DFT results

- LiGdGe30Te24Se8 (Cm), element: Li: a learned potential, harmonic, on a structure that the potential relaxed and DFT didn't ratio of the lowest phonon gap's upper edge to its lower (1 if there is no gap) by a learned potential 1.18, zero-point energy by a learned potential 20.4 meV per atom, vibrational entropy at 298 K by a learned potential 2784 J/(mol K), mean frequency of Li's vibrations by a learned potential 207 cm⁻¹, root-mean-square displacement of Li along one axis at 298 K by a learned potential 0.210 Å
- tetragonal VPd (P4/mmm): DFT (PBEsol) lowest optical phonon at the zone centre (negative if imaginary) 171.1 cm⁻¹, mean linear thermal expansion coefficient at 300 K 9.377 10⁻⁶/K, mean Grüneisen parameter at 300 K 2.151, heat capacity at constant pressure at 300 K 48.82 J/(mol K), entropy at 298.15 K 62.04 J/(mol K)